crystal  space group  system  method  largest persistent d-electron local moment in the paramagnet [μ_B]  maximum instantaneous local moment of a d shell [μ_B]
S$_{4}$V$_{5}$  I4/m, tetragonal  antimony incorporated on the vanadium sublattice (12-fold site), 1 in 15  PBEsol+DMFT  0.317  1.892